{"compound": "orthorhombic ScPtSi2", "space_group": "Cmcm, orthorhombic", "method": "r2SCAN meta-GGA", "electric field gradient Vzz at Sc [×10²¹ V/m²]": 2.01, "EFG asymmetry parameter η at the Sc site": 0.06, "modulus of the scandium nuclear quadrupole coupling e²Qq/h [MHz]": 10.7, "highest Sc NQR frequency [MHz]": 2.29}
{"compound": "Mn4AuC2As", "space_group": "P-6m2", "method": "HSE06 hybrid DFT", "remark": "doubtful", "atomic volume [Å³ per atom]": 13.3}
{"compound": "trigonal CsMn2GeCl8", "space_group": "P-3, trigonal", "method": "r²SCAN+U+rVV10", "atomic volume [Å³ per atom]": 26.4}
{"compound": "monoclinic Na2Ni2MnO6", "space_group": "C2/m, monoclinic", "method": "HSE06 hybrid DFT", "largest sphere-integrated Mn moment magnitude [μB]": 2.63, "largest sphere-integrated Ni moment magnitude [μB]": 0.92, "largest sphere-integrated O moment magnitude [μB]": 0.12}